DFT results

r2SCAN+rVV10 predicts that PdPtBr4 [P-1, No. 2] has a volume of 26.9 A^3/atom. HSE predicts that LuYWO6 [P-1, No. 2] has a calculated bandgap of 4.13 eV.